Simulation summary

Within PBE+U, Cr6 Na3 O13 in C2/m, no. 12 (remark: another spin order may be lower) is found to have a magnetic moment per formula unit of 13.00 μB. Within vdW-DF2, Gd4GaSbS9 in Aea2 (remark: in its own antiferromagnetic order) is found to have a total spin moment of 0.00 μB/formula unit.